First-principles data

In2NP in Pmn21, no. 31; DFT-PBE; conventional cell volume: 165.3 Å³; number of atoms in the cell: 8; volume per atom: 20.66 Å³